DFT results

[r²SCAN] calcium silicon nitride (No. 122): unit-cell volume (16 atoms) = 191.7 Å³
[MACE-MPA-0 (machine-learned potential)] Sn3GeO8 (P2): unit-cell volume = 139.1 Å³, number of atoms in the cell = 12
[GGA-PBEsol] Tl2PdCl4 (No. 123): unit-cell volume = 205.8 Å³, number of formula units Z = 1, volume per atom = 29.41 Å³
[PET-OMat-S (machine-learned potential)] BeHg3S4 (No. 121): unit-cell volume = 368.7 Å³, number of formula units Z = 2
[HSE] FeCu2Ga4 (No. 139) (remark: doubtful: a missing or small moment may come from starting with too little spin, or none): unit-cell volume = 197.4 Å³, number of formula units Z = 2
[r²SCAN] La3AgSnS7 (No. 173): unit-cell volume = 576.0 Å³, number of atoms in the cell = 24, volume per atom = 24.00 Å³
[B1WC] ordered Cd0.5Hg0.5Te (No. 156): unit-cell volume = 136.0 Å³, number of atoms in the cell = 4, volume per atom = 34.01 Å³
[GGA-PBEsol] SrCo2Ga5 (Immm): unit-cell volume (16 atoms) = 270.0 Å³, volume per atom = 16.87 Å³